r2SCAN meta-GGA gives AlP$_2$O$_6$F (C2/c) a m$_h$ at 2° to the (100) plane normal of 1.2 m_e, an effective mass of holes in the b direction of 3.9 m_e and an effective hole mass along a direction tilted 2° from the c axis of 31 m_e.
r²SCAN+rVV10 gives CsAgTiCl$_6$ (P312) an effective mass of holes in the a–b plane of 9.2 m_e.
r2SCAN meta-GGA predicts that Rb$_3$KBi$_2$O$_5$ (Cm) has a m* of holes at 4° from the a-axis of 5.2 m_e, an effective mass of holes in the b direction of 14 m_e and a m$_h$* (4° from c*) of 24 m_e.
r2SCAN meta-GGA predicts that CaPuO$_2$(SeO$_3$)$_2$ (P-1) has a m$_h$ at 5° to the (100) plane normal of 5.1 m_e, an effective hole mass along a direction tilted 5° from the c axis of 6.3 m_e and a m$_h$* (15° from b) of 14 m_e.
r²SCAN+rVV10 gives Rb3Pr3ZrS8 (R-3m) an effective mass of holes in the a–b plane of 0.69 m_e and a m*$_h$,∥c of 8.6 m_e.
r2SCAN meta-GGA predicts that Gd5Tc2O12 (C2/m) has a m* of holes at 5° from the a-axis of 3.1 m_e, an effective mass of holes in the b direction of 8.5 m_e and a m$_h$* (5° from c*) of 21 m_e.
r²SCAN+U gives CuMgCoF$_6$ (C2/c) a hole mass 7° off [101] of 7.1 m_e, an effective mass of holes in the b direction of 9.4 m_e and a hole mass 23° off [10−1] of 34 m_e.
r²SCAN+U gives CsAg$_2$CeBr$_6$ (R3) an effective mass of holes in the a–b plane of 3.2 m_e and a m*$_h$,∥c of 1.5 m_e.
r2SCAN meta-GGA gives Sr$_2$ZnCoO$_2$S$_2$ (P3m1) an effective mass of holes in the a–b plane of 4.1 m_e.
r2SCAN meta-GGA predicts that Ba$_2$BeN$_2$ (I4/mmm) has an effective mass of holes in the a–b plane of 0.72 m_e and a m*$_h$,∥c of 1.9 m_e.
r2SCAN meta-GGA predicts that BaSr$_2$O$_3$ (P-3m1) has an effective mass of holes in the a–b plane of 1.8 m_e and a m*$_h$,∥c of 1.7 m_e.
r²SCAN+rVV10 predicts that C$_{15}$H$_{15}$N$_5$O$_4$ (P-1) has a hole mass 6° off [110] of 4.8 m_e and a m* of holes at 14° from the a-axis of 37 m_e.
r2SCAN meta-GGA predicts that BaInTaO5 (C2/c) has a m$_h$* (8° from c*) of 2.0 m_e, an effective mass of holes in the b direction of 6.2 m_e and a m* of holes at 8° from the a-axis of 6.2 m_e.
r²SCAN+rVV10 gives Rb$_3$TlTh$_2$S$_6$ (C2/m) an effective hole mass along a direction tilted 7° from the c axis of 0.89 m_e, an effective mass of holes in the b direction of 1.2 m_e and a m$_h$ at 7° to the (100) plane normal of 8.2 m_e.
r2SCAN meta-GGA predicts that BiCmO$_3$ (C2/m) has an effective mass of holes in the b direction of 6.2 m_e and an effective hole mass along a direction tilted 6° from the c axis of 11 m_e.
r²SCAN+rVV10 gives C$_9$H$_{11}$ClN$_4$ (P-1) a hole mass 9° off [1−11] of 9.0 m_e and an effective hole mass at 23 degrees from the direction perpendicular to the a–c plane of 10 m_e.